Computed values

With r2SCAN meta-GGA, we obtain for ZnTi2Sb3 (space group P-4m2, #115) an average Bader volume of Ti of 11.7 Å^3, an average Bader volume of Zn of 15.8 Å^3 and an average Bader volume of Sb of 27.4 Å^3. With r2SCAN meta-GGA, we obtain for K2Si4O9 (space group P-1, #2) an average Bader volume of K of 20.7 Å^3, an average Bader volume of Si of 2.8 Å^3 and an average Bader volume of O of 18.5 Å^3. Calculations on Fe2OCl2 (space group Fddd) with r²SCAN+U yield an average Bader volume of Fe of 11.0 Å^3, an average Bader volume of O of 13.2 Å^3 and an average Bader volume of Cl of 24.9 Å^3. With r2SCAN meta-GGA, we obtain for PtLa4O7 (space group C2/m, #12) an average Bader volume of La of 18.3 Å^3, an average Bader volume of Pt of 19.3 Å^3 and an average Bader volume of O of 13.4 Å^3. With r2SCAN meta-GGA, we obtain for kesterite ZnCu2SiSe4 an average Bader volume of Cu of 15.2 Å^3, an average Bader volume of Zn of 14.4 Å^3, an average Bader volume of Si of 9.4 Å^3 and an average Bader volume of Se of 28.7 Å^3. Calculations on Ir3La6As (space group P2_1/m, #11) with r2SCAN meta-GGA yield an average Bader volume of La of 25.5 Å^3, an average Bader volume of Ir of 35.2 Å^3 and an average Bader volume of As of 36.6 Å^3. Calculations on Sc3Ru2In (space group P4/mmm) with r2SCAN meta-GGA yield an average Bader volume of Sc of 10.9 Å^3, an average Bader volume of Ru of 24.5 Å^3 and an average Bader volume of In of 28.2 Å^3. With r²SCAN+rVV10, we obtain for C10H10Br2O6 (space group Cc) an average Bader volume of C of 7.3 Å^3, an average Bader volume of H of 5.6 Å^3, an average Bader volume of O of 16.3 Å^3 and an average Bader volume of Br of 34.7 Å^3. With r2SCAN meta-GGA, we obtain for ZnSnS3O12 (space group R3c, #161) an average Bader volume of Zn of 8.3 Å^3, an average Bader volume of Sn of 9.6 Å^3, an average Bader volume of S of 3.5 Å^3 and an average Bader volume of O of 16.0 Å^3. With r2SCAN meta-GGA, we obtain for NbAl12 (space group Im-3) an average Bader volume of Nb of 22.6 Å^3 and an average Bader volume of Al of 16.6 Å^3. With r2SCAN meta-GGA, we obtain for BiAlMg14 (space group Amm2, #38) an average Bader volume of Mg of 16.4 Å^3, an average Bader volume of Al of 47.8 Å^3 and an average Bader volume of Bi of 47.6 Å^3. With r2SCAN meta-GGA, we obtain for Ga2ZnTi (space group P4/mmm, #123) an average Bader volume of Ti of 10.9 Å^3, an average Bader volume of Zn of 14.8 Å^3 and an average Bader volume of Ga of 16.8 Å^3. Calculations on SnPt3Rh (space group Cmcm, #63) with r2SCAN meta-GGA yield an average Bader volume of Rh of 14.9 Å^3, an average Bader volume of Pt of 16.8 Å^3 and an average Bader volume of Sn of 13.5 Å^3. Calculations on Cu2Pd4Zr3 (space group C2/m, #12) with r2SCAN meta-GGA yield an average Bader volume of Zr of 13.3 Å^3, an average Bader volume of Pd of 19.7 Å^3 and an average Bader volume of Cu of 15.2 Å^3. Calculations on Y2AuIn3 (space group Pmm2) with r2SCAN meta-GGA yield an average Bader volume of Y of 17.5 Å^3, an average Bader volume of Au of 28.5 Å^3 and an average Bader volume of In of 27.2 Å^3. With r2SCAN meta-GGA, we obtain for RhNiCr2 (space group Pmmn, #59) an average Bader volume of Cr of 10.6 Å^3, an average Bader volume of Ni of 12.6 Å^3 and an average Bader volume of Rh of 16.9 Å^3.